Compound	Symmetry	Method	Result
AlCuPdTi	F-43m, cubic	r²SCAN	unscreened free-carrier plasma energy ħω_p 3.32 eV; lowest plasmon energy 15.61 eV; interband threshold energy Eib 0.43 eV; solar energy absorption of an opaque layer 48 %; T_lum (film thickness 10 nm) 34 %; avg. Im ε_inter for λ from 800 to 2500 nm 33
Ru7Zr4Si6	Im-3m, cubic	r²SCAN	unscreened free-carrier plasma energy ħω_p 1.63 eV; lowest plasmon energy 20.60 eV; solar energy absorption of an opaque layer 47 %; T_lum (film thickness 10 nm) 12 %; avg. Im ε_inter for λ from 800 to 2500 nm 30
Zr2Ba3S6	R-3c, rhombohedral	r²SCAN+rVV10	unscreened free-carrier plasma energy ħω_p 1.41 eV; lowest unscreened intraband plasma energy over electric-field directions 0.86 eV; lowest plasmon energy 1.65 eV; width of the transparent window on the high-energy side of the plasmon 1.12 eV; solar energy absorption of an opaque layer 74 %; T_lum (film thickness 10 nm) 86 %
Pt5PdY2	Pbam, orthorhombic	r²SCAN	unscreened free-carrier plasma energy ħω_p 4.31 eV; lowest unscreened intraband plasma energy over electric-field directions 4.10 eV; lowest plasmon energy 12.86 eV; solar energy absorption of an opaque layer 45 %; T_lum (film thickness 10 nm) 13 %; width of the hyperbolic region 0.00 eV
AlIr3La2Si4	P-4m2, tetragonal	r²SCAN	unscreened free-carrier plasma energy ħω_p 4.07 eV; lowest unscreened intraband plasma energy over electric-field directions 2.23 eV; lowest plasmon energy 16.06 eV; −Re(ε)/Im(ε) at a wavelength of 633 nm 0.13; solar energy absorption of an opaque layer 44 %; T_lum (film thickness 10 nm) 35 %
W5Ge3	I4/mcm, tetragonal	r²SCAN	unscreened free-carrier plasma energy ħω_p 3.34 eV; lowest plasmon energy 23.45 eV; solar energy absorption of an opaque layer 39 %; T_lum (film thickness 10 nm) 21 %; width of the hyperbolic region 0.00 eV; avg. Im ε_inter for λ from 800 to 2500 nm 56
InPd5Se	P4/mmm, tetragonal	r²SCAN	unscreened free-carrier plasma energy ħω_p 3.37 eV; lowest unscreened intraband plasma energy over electric-field directions 3.26 eV; −Re(ε)/Im(ε) at a wavelength of 633 nm 0.40; solar energy absorption of an opaque layer 39 %; T_lum (film thickness 10 nm) 24 %; width of the hyperbolic region 0.00 eV
YNi4Cu8	I4/mmm	r²SCAN	unscreened free-carrier plasma energy ħω_p 3.96 eV; −Re(ε)/Im(ε) at a wavelength of 633 nm 0.24; solar energy absorption of an opaque layer 35 %; T_lum (film thickness 10 nm) 24 %; width of the hyperbolic region 0.00 eV; avg. Im ε_inter for λ from 800 to 2500 nm 46
Os2ThB2	Fddd, orthorhombic	r²SCAN	unscreened free-carrier plasma energy ħω_p 3.35 eV; lowest unscreened intraband plasma energy over electric-field directions 2.85 eV; lowest plasmon energy 17.62 eV; solar energy absorption of an opaque layer 50 %; T_lum (film thickness 10 nm) 24 %; width of the hyperbolic region 0.00 eV
Ti2NbSi6	C222	r²SCAN	unscreened free-carrier plasma energy ħω_p 4.39 eV; lowest unscreened intraband plasma energy over electric-field directions 3.97 eV; lowest plasmon energy 19.69 eV; solar energy absorption of an opaque layer 48 %; T_lum (film thickness 10 nm) 23 %; width of the hyperbolic region 0.00 eV
AlGaZnTi	Pmmm, orthorhombic	r²SCAN	unscreened free-carrier plasma energy ħω_p 5.20 eV; lowest unscreened intraband plasma energy over electric-field directions 5.09 eV; lowest plasmon energy 15.72 eV; solar energy absorption of an opaque layer 48 %; T_lum (film thickness 10 nm) 20 %; width of the hyperbolic region 0.00 eV
YCuZn	C2/m	r²SCAN	unscreened free-carrier plasma energy ħω_p 4.18 eV; lowest unscreened intraband plasma energy over electric-field directions 3.31 eV; lowest plasmon energy 12.90 eV; −Re(ε)/Im(ε) at a wavelength of 633 nm 0.59; solar energy absorption of an opaque layer 34 %; T_lum (film thickness 10 nm) 34 %
GaPtSi	P4/nmm, tetragonal	r²SCAN	unscreened free-carrier plasma energy ħω_p 6.61 eV; lowest unscreened intraband plasma energy over electric-field directions 5.96 eV; lowest plasmon energy 17.46 eV; −Re(ε)/Im(ε) at a wavelength of 633 nm 0.82; solar energy absorption of an opaque layer 33 %; T_lum (film thickness 10 nm) 44 %
La3Ni2Ga3	P-62m	r²SCAN	unscreened free-carrier plasma energy ħω_p 3.58 eV; lowest unscreened intraband plasma energy over electric-field directions 2.56 eV; lowest plasmon energy 12.96 eV; −Re(ε)/Im(ε) at a wavelength of 633 nm 0.56; solar energy absorption of an opaque layer 36 %; T_lum (film thickness 10 nm) 27 %
Sn2AuCuSr	I-4m2, tetragonal	r²SCAN	unscreened free-carrier plasma energy ħω_p 5.53 eV; lowest unscreened intraband plasma energy over electric-field directions 5.12 eV; lowest plasmon energy 12.28 eV; solar energy absorption of an opaque layer 43 %; T_lum (film thickness 10 nm) 27 %; width of the hyperbolic region 0.00 eV
In6Pd5	Immm, orthorhombic	r²SCAN	unscreened free-carrier plasma energy ħω_p 5.54 eV; lowest unscreened intraband plasma energy over electric-field directions 4.79 eV; lowest plasmon energy 11.86 eV; −Re(ε)/Im(ε) at a wavelength of 633 nm 0.51; solar energy absorption of an opaque layer 31 %; T_lum (film thickness 10 nm) 37 %
Li5Ca7Sn11	Cmcm	r²SCAN	unscreened free-carrier plasma energy ħω_p 2.18 eV; lowest unscreened intraband plasma energy over electric-field directions 0.69 eV; lowest plasmon energy 12.36 eV; solar energy absorption of an opaque layer 53 %; T_lum (film thickness 10 nm) 24 %; width of the hyperbolic region 0.77 eV
Pd4La2AsP3	P-4m2, tetragonal	r²SCAN	unscreened free-carrier plasma energy ħω_p 3.93 eV; lowest unscreened intraband plasma energy over electric-field directions 2.80 eV; lowest plasmon energy 15.36 eV; solar energy absorption of an opaque layer 46 %; T_lum (film thickness 10 nm) 34 %; width of the hyperbolic region 0.00 eV
InCuNiHf	F-43m, cubic	r²SCAN	unscreened free-carrier plasma energy ħω_p 3.88 eV; lowest plasmon energy 13.66 eV; interband threshold energy Eib 0.40 eV; −Re(ε)/Im(ε) at a wavelength of 633 nm 0.09; solar energy absorption of an opaque layer 49 %; T_lum (film thickness 10 nm) 37 %
In4Ag2PdBa	R-3m, rhombohedral	r²SCAN	unscreened free-carrier plasma energy ħω_p 4.99 eV; lowest unscreened intraband plasma energy over electric-field directions 1.98 eV; lowest plasmon energy 10.35 eV; −Re(ε)/Im(ε) at a wavelength of 633 nm 0.18; solar energy absorption of an opaque layer 36 %; T_lum (film thickness 10 nm) 26 %
AuPd3La2As4	P-4m2, tetragonal	r²SCAN	unscreened free-carrier plasma energy ħω_p 3.52 eV; lowest unscreened intraband plasma energy over electric-field directions 2.53 eV; lowest plasmon energy 13.27 eV; solar energy absorption of an opaque layer 46 %; T_lum (film thickness 10 nm) 28 %; width of the hyperbolic region 0.00 eV
Sc4GeSbTe2	P2/m, monoclinic	r²SCAN	unscreened free-carrier plasma energy ħω_p 3.24 eV; lowest unscreened intraband plasma energy over electric-field directions 3.06 eV; lowest plasmon energy 0.74 eV; width of the transparent window on the high-energy side of the plasmon 0.00 eV; solar energy absorption of an opaque layer 60 %; T_lum (film thickness 10 nm) 36 %
W4ScY	F-43m, cubic	r²SCAN	unscreened free-carrier plasma energy ħω_p 5.16 eV; lowest plasmon energy 19.10 eV; solar energy absorption of an opaque layer 36 %; T_lum (film thickness 10 nm) 13 %; avg. Im ε_inter for λ from 800 to 2500 nm 41
Ga4Au3PtY2	P-4m2, tetragonal	r²SCAN	unscreened free-carrier plasma energy ħω_p 5.25 eV; lowest unscreened intraband plasma energy over electric-field directions 4.37 eV; lowest plasmon energy 13.47 eV; −Re(ε)/Im(ε) at a wavelength of 633 nm 0.46; solar energy absorption of an opaque layer 36 %; T_lum (film thickness 10 nm) 33 %